First-principles data

Task: estimate the r2SCAN+U result for monoclinic TiAsO$_{4}$ (space group Cm).
Answer: ρ 3.96 g/cc

Task: estimate the r²SCAN result for monoclinic Sr$_{3}$CaAu (space group Cm).
Answer: ρ 3.89 g/cc